{"formula": "L12 hafnium trialuminide", "xc": "r²SCAN", "magnetic moment per atom [μB/atom]": 0.0}